First-principles data

formula & symmetry & functional & disagreement between the RPA's formation energy and the functional's [eV per atom] \\
\hline
CsCl-type CaHg & Pm-3m, No. 221 & derived from VASP (r²SCAN) and from the RPA on formation and cohesion (on r²SCAN's orbitals) & 0.069 \\